Compound & Space group & Functional & Result \\
\hline
FeBa$_{2}$TeO$_{6}$ & #139 & r²SCAN+U & electrons per atom (filled shells, Ba 5p) 5.9; band centre from the valence band top (filled shells, Ba 5p) -11.68 eV; electrons per atom (filled shells, Fe 3d) 6.2; band centre from the valence band top (filled shells, Fe 3d) -3.57 eV; electrons per atom (filled shells, Te 5s) 0.7; band centre from the valence band top (filled shells, Te 5s) -10.63 eV \\
Sn$_{2}$MnBiTe$_{5}$ & #4 & r²SCAN+rVV10 & electrons per atom (filled shells, Bi 6s) 1.9; band centre from the valence band top (filled shells, Bi 6s) -11.09 eV; electrons per atom (filled shells, Bi 6p) 2.6; electrons per atom (filled shells, Mn 3d) 5.5; band centre from the valence band top (filled shells, Mn 3d) -3.23 eV; electrons per atom (filled shells, Sn 5s) 1.9 \\
Rh$_{5}$Ge$_{2}$Si & #55 & DFT (r2SCAN) & electrons per atom (filled shells, Si 3p) 2.6; band centre from the Fermi level (filled shells, Si 3p) -4.56 eV \\
C4H5ErN2O7S & P21/c & r²SCAN+rVV10 & electrons per atom (filled shells, Er 5d) 1.2; band centre from the valence band top (filled shells, Er 5d) -4.56 eV; electrons per atom (filled shells, C 2p) 2.4; band centre from the valence band top (filled shells, C 2p) -5.55 eV; electrons per atom (filled shells, O 2p) 4.8; band centre from the valence band top (filled shells, O 2p) -3.79 eV \\
C4H9CuNO3 & P21/c & r²SCAN+rVV10 & electrons per atom (filled shells, C 2p) 2.6; band centre from the valence band top (filled shells, C 2p) -5.99 eV; electrons per atom (filled shells, O 2p) 4.8; band centre from the valence band top (filled shells, O 2p) -4.15 eV \\
GaZnRh$_{2}$Sc$_{4}$ & #166 & DFT (r2SCAN) & electrons per atom (filled shells, Ga 4s) 1.3; band centre from the Fermi level (filled shells, Ga 4s) -6.72 eV; electrons per atom (filled shells, Ga 4p) 2.7; band centre from the Fermi level (filled shells, Ga 4p) -2.46 eV \\
YRu2Si2 & I4/mmm & DFT (r2SCAN) & electrons per atom (filled shells, Y 4d) 1.9; band centre from the Fermi level (filled shells, Y 4d) -2.73 eV; electrons per atom (filled shells, Ru 4d) 7.6; band centre from the Fermi level (filled shells, Ru 4d) -2.48 eV; electrons per atom (filled shells, Si 3p) 2.8; band centre from the Fermi level (filled shells, Si 3p) -3.56 eV \\
FeRbCsF$_{6}$ & #119 & r²SCAN+U & electrons per atom (filled shells, Cs 5p) 6.0; band centre from the valence band top (filled shells, Cs 5p) -5.03 eV; electrons per atom (filled shells, Rb 4p) 6.0; band centre from the valence band top (filled shells, Rb 4p) -8.03 eV; electrons per atom (filled shells, Fe 3d) 5.4; band centre from the valence band top (filled shells, Fe 3d) -5.91 eV \\
C$_{4}$H$_{8}$N$_{2}$O$_{6}$U & #15 & r²SCAN+rVV10 & electrons per atom (filled shells, N 2p) 3.3; band centre from the valence band top (filled shells, N 2p) -6.46 eV; electrons per atom (filled shells, H 1s) 0.6; band centre from the valence band top (filled shells, H 1s) -5.54 eV; electrons per atom (filled shells, U 6d) 1.7; band centre from the valence band top (filled shells, U 6d) -4.11 eV \\
Bi$_{4}$Au$_{3}$Y$_{3}$ & #220 & r²SCAN+rVV10 & electrons per atom (filled shells, Y 4d) 2.0; band centre from the valence band top (filled shells, Y 4d) -2.37 eV; electrons per atom (filled shells, Au 5d) 9.6; band centre from the valence band top (filled shells, Au 5d) -5.08 eV; electrons per atom (filled shells, Bi 6s) 1.7; band centre from the valence band top (filled shells, Bi 6s) -10.92 eV \\
ScZr6Co2 & Immm & DFT (r2SCAN) & electrons per atom (filled shells, Sc 3d) 1.8; band centre from the Fermi level (filled shells, Sc 3d) -1.05 eV; electrons per atom (filled shells, Zr 4d) 3.1; band centre from the Fermi level (filled shells, Zr 4d) -1.58 eV; electrons per atom (filled shells, Co 3d) 7.9; band centre from the Fermi level (filled shells, Co 3d) -2.00 eV \\
NiMnAs$_{2}$ & #31 & DFT (r2SCAN) & electrons per atom (filled shells, As 4p) 3.8; band centre from the Fermi level (filled shells, As 4p) -4.01 eV \\
Sr2Pd4Zn3Ga & P-4m2 & DFT (r2SCAN) & electrons per atom (filled shells, Pd 4d) 9.6; band centre from the Fermi level (filled shells, Pd 4d) -3.18 eV; electrons per atom (filled shells, Zn 3d) 10; band centre from the Fermi level (filled shells, Zn 3d) -7.34 eV; electrons per atom (filled shells, Ga 4s) 1.5; band centre from the Fermi level (filled shells, Ga 4s) -6.28 eV \\
PtBa$_{5}$Se$_{4}$ & #139 & r²SCAN+rVV10 & electrons per atom (filled shells, Ba 5p) 6.0; band centre from the valence band top (filled shells, Ba 5p) -11.90 eV; electrons per atom (filled shells, Pt 5d) 9.7; band centre from the valence band top (filled shells, Pt 5d) -0.60 eV; electrons per atom (filled shells, Se 4p) 5.5; band centre from the valence band top (filled shells, Se 4p) -0.85 eV \\
alpha-Mn2V2O7 & P-1 & r²SCAN+U & electrons per atom (filled shells, Mn 3d) 5.1; band centre from the valence band top (filled shells, Mn 3d) -2.76 eV; electrons per atom (filled shells, V 3d) 2.9; band centre from the valence band top (filled shells, V 3d) -4.82 eV; electrons per atom (filled shells, O 2p) 4.9; band centre from the valence band top (filled shells, O 2p) -4.01 eV \\
InPd$_{2}$La$_{6}$ & #71 & DFT (r2SCAN) & electrons per atom (filled shells, La 5d) 2.1; band centre from the Fermi level (filled shells, La 5d) -1.45 eV; electrons per atom (filled shells, La 4f) 0.1; band centre from the Fermi level (filled shells, La 4f) -1.52 eV; electrons per atom (filled shells, Pd 4d) 9.1; band centre from the Fermi level (filled shells, Pd 4d) -3.65 eV \\
YNiRu2B & P4/mmm & DFT (r2SCAN) & electrons per atom (filled shells, B 2p) 2.5; band centre from the Fermi level (filled shells, B 2p) -4.06 eV \\
KHSeO$_{3}$ & #2 & DFT (r2SCAN) & electrons per atom (filled shells, K 3p) 6.0; band centre from the valence band top (filled shells, K 3p) -11.45 eV; electrons per atom (filled shells, H 1s) 0.4; band centre from the valence band top (filled shells, H 1s) -6.61 eV; electrons per atom (filled shells, Se 4p) 2.2; band centre from the valence band top (filled shells, Se 4p) -4.60 eV \\
Pd$_{2}$RuTi$_{3}$ & #123 & DFT (r2SCAN) & electrons per atom (filled shells, Ti 3d) 2.8; band centre from the Fermi level (filled shells, Ti 3d) -2.36 eV; electrons per atom (filled shells, Ru 4d) 7.4; band centre from the Fermi level (filled shells, Ru 4d) -3.29 eV; electrons per atom (filled shells, Pd 4d) 9.2; band centre from the Fermi level (filled shells, Pd 4d) -3.95 eV \\
Na$_{2}$Cu$_{7}$O$_{14}$Se$_{4}$Cl$_{4}$ & #2 & r²SCAN+U & electrons per atom (filled shells, Cu 3d) 9.2; band centre from the valence band top (filled shells, Cu 3d) -3.38 eV; electrons per atom (filled shells, Se 4p) 2.1; band centre from the valence band top (filled shells, Se 4p) -5.06 eV; electrons per atom (filled shells, Cl 3p) 5.6; band centre from the valence band top (filled shells, Cl 3p) -2.00 eV \\
Ti$_{3}$ZrSb$_{2}$P$_{2}$ & #156 & DFT (r2SCAN) & electrons per atom (filled shells, Sb 5p) 3.7; band centre from the Fermi level (filled shells, Sb 5p) -2.98 eV; electrons per atom (filled shells, P 3p) 3.8; band centre from the Fermi level (filled shells, P 3p) -4.03 eV \\
Ir$_{6}$MnV$_{3}$ & #11 & DFT (r2SCAN) & electrons per atom (filled shells, V 3d) 3.9; band centre from the Fermi level (filled shells, V 3d) -2.27 eV; electrons per atom (filled shells, Mn 3d) 5.6; band centre from the Fermi level (filled shells, Mn 3d) -2.86 eV; electrons per atom (filled shells, Ir 5d) 7.9; band centre from the Fermi level (filled shells, Ir 5d) -3.66 eV \\
Rh$_{4}$MgLa & #216 & DFT (r2SCAN) & electrons per atom (filled shells, La 5d) 2.4; band centre from the Fermi level (filled shells, La 5d) -2.50 eV; electrons per atom (filled shells, La 4f) 0.2; band centre from the Fermi level (filled shells, La 4f) -1.75 eV; electrons per atom (filled shells, Rh 4d) 8.3; band centre from the Fermi level (filled shells, Rh 4d) -2.28 eV \\
ZrV2Mn3 & P4/mmm & DFT (r2SCAN) & electrons per atom (filled shells, Zr 4d) 3.3; band centre from the Fermi level (filled shells, Zr 4d) -1.73 eV; electrons per atom (filled shells, V 3d) 3.9; band centre from the Fermi level (filled shells, V 3d) -1.73 eV; electrons per atom (filled shells, Mn 3d) 5.7; band centre from the Fermi level (filled shells, Mn 3d) -2.51 eV \\